Crystal	Space group	System	Theory	Remark	Result
AuLaBaTeSe₂	Cmcm	tellurium vacancy	r²SCAN+rVV10 with HSE06 band edges	further charges may be stable	transition level above valence band (+2/0) 0.10 eV; transition level below conduction band (+2/0) 1.66 eV
SnBaF₆	R3̄	nickel at the tin position	hybrid DFT (HSE06)	-	transition level above valence band (+1/0) 0.02 eV; transition level below conduction band (+1/0) 7.82 eV; transition level above valence band (0/-1) 3.41 eV; transition level below conduction band (0/-1) 4.43 eV; transition level above valence band (-1/-2) 4.42 eV; transition level below conduction band (-1/-2) 3.43 eV
InMg₂CuS₄	I4̄2m	lithium at the magnesium position	hybrid DFT (HSE06)	further charges may be stable	transition level above valence band (0/-1) 0.45 eV; transition level below conduction band (0/-1) 1.95 eV
YOF	P2₁/c	interstitial yttrium	hybrid DFT (HSE06)	-	transition level above valence band (+3/+2) 4.04 eV; transition level below conduction band (+3/+2) 2.62 eV; transition level above valence band (+2/+1) 4.60 eV; transition level below conduction band (+2/+1) 2.06 eV; transition level above valence band (+1/0) 5.64 eV; transition level below conduction band (+1/0) 1.02 eV
rock-salt BaS	Fm3̄m	interstitial sulfur	DD-RSH-CAM	-	transition level above valence band (+2/0) 0.98 eV; transition level below conduction band (+2/0) 2.91 eV; transition level above valence band (0/-2) 3.40 eV; transition level below conduction band (0/-2) 0.49 eV
amorphous SiO2	-	interstitial Ti, mean over sites	DFT (r2SCAN)	the same calculation in HSE06 failed its lab check; a learned potential made the glass	transition level above valence band (+2/+1) 3.13 eV; transition level above valence band (+1/0) 4.05 eV; transition level above valence band (+2/0) 3.59 eV
Nb₇LaO₁₂	P2₁/c	interstitial hydrogen	hybrid DFT (HSE06)	-	transition level above valence band (+1/0) 1.16 eV; transition level below conduction band (+1/0) 0.04 eV
aragonite CaCO₃	Pnma	yttrium at the calcium position	hybrid DFT (HSE06)	-	transition level above valence band (+1/-1) 4.40 eV; transition level below conduction band (+1/-1) 1.82 eV